r2SCAN run on Lu2MgGe2 [P4/mbm] finished: calculated bandgap energy = 0.00 eV
r2SCAN run on Zr3Al [P6_3/mmc] finished: bulk modulus K = 102 GPa
r2SCAN run on Cr4GaB4 [Pmmm] finished: calculated bandgap energy = 0.00 eV
r2SCAN run on YBiC3N6 [Cm] finished: volume = 13.3 Å³ per atom
r2SCAN run on SrRuVO6 [P3] finished: electron effective mass = 26.00 m0
r2SCAN run on face-centered cubic neodymium finished: bulk modulus K = 33 GPa [lab value: Nd (P63/mmc): bulk modulus = 32 GPa (polycrystal, 298 K)]
r2SCAN run on CaHf(BO3)2 [R-3] finished: ratio of bulk to shear moduli (K/G) = 2.03, speed of longitudinal sound waves = 6.46 km/s, S-wave velocity V_S = 3.52 km/s, mean sound speed = 3.93 km/s, Debye temperature (Θ_D) = 522 K, theoretical minimum κ_L = 1.5 W m⁻¹ K⁻¹
r2SCAN+rVV10 run on Sc2GeS4 [P2_1/m] finished: D_calc = 3.26 g/cm³, E_hull (compound itself excluded from the hull) = 76 meV atom⁻¹, cohesive energy = 5.13 eV/atom
r2SCAN+SOC run on LiP5 [Pna2_1], electrons as charge carriers finished: maximum PF/τ at room temperature with a Seebeck coefficient of at least 100 μV/K in magnitude = 9.7 ×10¹⁰ W/(m K² s)
r2SCAN+rVV10 run on CsLiZn2Cl6 [C2/c] finished: E_f = -1.73 eV/atom
HSE06 run on Fe3V2W(PO4)6 [R3] finished: calculated minimum direct energy gap = 1.61 eV
rev-vdW-DF2 run on BiAsTeSe2 [R3m] finished: volume = 27.7 Å³ per atom
r2SCAN with HSE06 band edges run on W3Ir electrode on HfSiO4 (remark: a learned potential made the glass; doubtful) finished: hole injection barrier = 4.331 eV
r2SCAN+rVV10 run on BaAs2 [P2_1/c] finished: electron density-of-states effective mass = 0.49 m0, 300 K effective density of conduction-band states N_C = 8.5e+18 per cm³, CB1–CB2 separation = 0.27 eV, hole eff. mass = 0.97 m0, hole DOS effective mass = 1.5 m0, N_V (300 K) = 4.6e+19 per cm³
r2SCAN+rVV10 run on C24H26N8 [P-1] finished: distance to the convex hull = 210 meV atom⁻¹, cohesive energy = 4.90 eV/atom, D_calc = 1.39 g/cm³
r2SCAN run on CoRhAs [Pnma], (001) surface, ending in Rh over As finished: outward displacement of the outermost Rh atoms relative to the slab centre = -0.25 Å
HSE06 run on TiPtO4 [P2/m] (remark: doubtful) finished: calculated bandgap energy = 1.35 eV
r2SCAN+rVV10 run on Cs2SnI5Br [I4mm] finished: conduction-band effective mass parallel to the ab plane = 0.24 m0, electron effective mass along [001] = 0.27 m0
r2SCAN shifted to the HSE06 gap run on LuTa3O9 [Pnma] finished: direct absorption onset at α = 1 μm⁻¹ = 4.74 eV, calculated E_onset − E_g = 0.46 eV, direct absorption onset at α = 10 μm⁻¹ = 5.13 eV, 589 nm absorption coefficient due to k-conserving transitions = 0.00 per μm, ideal solar cell efficiency for a 0.5 μm thick absorber with direct absorption only = 0.0 %
r2SCAN+D3(BJ)-ATM run on Hf4NbC4 [I4/m], neutral Ne_i center, 36-atom cell, from the pure elements (remark: doubtful: it includes the strain energy of another functional's geometry) finished: defect formation enthalpy ΔH_f = 3.85 eV
r2SCAN run on AuIn2 [C2/m] finished: imaginary dielectric function ε_2 (interband only) at 3 eV = 10, imaginary dielectric function ε_2 (interband only) at 5 eV = 3.1
r2SCAN run on CsBaBi [Pnma], (101) surface finished: surface energy σ = 0.29 J m-2
r2SCAN+rVV10 run on SnTaS3 [Pnma] finished: Ta–S nearest-neighbor distance = 2.45 Å, Sn–S nearest-neighbor distance = 2.58 Å
r2SCAN+rVV10 run on Nb(100) [Im-3m]/HfZrO4(001) [P-1] [baddeleyite (001)] interface (remark: this method failed a lab check: work of separation) finished: work of separation = 2.24 J m-2
r2SCAN run on Sc5Al2N7 [R-3m] finished: E_f = -1.91 eV/atom
r2SCAN+U+rVV10 run on C2H10CrN2O4 [P2_12_12_1] finished: number of electrons in occupied 2p states per C atom = 2.9, C 2p-band center vs. VBM (occupied states) = -4.53 eV, number of electrons in occupied 2p states per O atom = 4.7, O 2p-band center vs. VBM (occupied states) = -1.55 eV
r2SCAN run on PmSmY2N4 [P2/m] (remark: 4f levels left out) finished: distance to the convex hull = 12 meV atom⁻¹, D_calc = 7.08 g/cm³
r2SCAN+rVV10 run on Ba12InC18H4 [C2/m] finished: logarithmic volume derivative of the magnetic moment = 1.02, K = 44.4 GPa
HSE06+SOC run on caesium hexafluoroplatinate(IV) [P-3m1], electrons as charge carriers (remark: The electrons are so heavy that they may hop rather than move in bands, which the calculation assumes) finished: Seebeck coefficient α for a doping density of 1e+18/cm³ at 900 K = -827 uV/K, Seebeck coefficient α for a doping density of 1e+19/cm³ at 900 K = -628 uV/K, Seebeck coefficient α for a doping density of 1e+20/cm³ at 900 K = -430 uV/K, Seebeck coefficient α for a doping density of 1e+21/cm³ at 900 K = -230 uV/K
PBEsol run on AlPS2TeSe [P1], 1 + 1 superlattice finished: volume = 25.5 Å³ per atom
r2SCAN run on MgS [R3m] (remark: signs depend on the cell's orientation) finished: r33^ion = 0.99 pm/V, r13^ion = -0.43 pm/V, r51^ion = -0.40 pm/V, r22^ion = -0.19 pm/V
Boltzmann equation in r2SCAN+U run on Cs4FeO3 [P-1] finished: mean relative phonon linewidth at room temperature (BTE, r2SCAN+U) = 8.69 %